Computed values

At the PBEsol level, MoRuNi2 [I4/mmm] shows a Debye temperature (elastic) of 483.4 K. At the PBEsol level, Ba2BO3Cl [P-3m1, trigonal] shows a Debye temperature (elastic) of 280.6 K. According to PBEsol, SnSi3O8 [P2/m, monoclinic] has a Debye temperature (elastic) of 891.3 K. According to HSE12, Sc2Ag2Cu2InGa [P-4m2, tetragonal] ((1+1) SL) has a Debye temperature (elastic) of 282.6 K.